Calculated properties

| Formula | Functional | Remark | Inverse interfacial capacitance density including ionic relaxation [m²/F] | ΔEOT (relaxed ions) [Å] |
|---|---|---|---|---|
| MgO(100) [Fm-3m] on top of Ir(100) [Fm-3m] | r²SCAN+rVV10 | an idealized interface; this method failed its lab check | -1.4 | -0.5 |